When Pb<sub>2</sub>P<sub>2</sub>S<sub>6</sub> (No. 14) is calculated with DFT-r2SCAN, the valence-band separation E<sub>v1</sub> − E<sub>v2</sub> is 0.00 eV.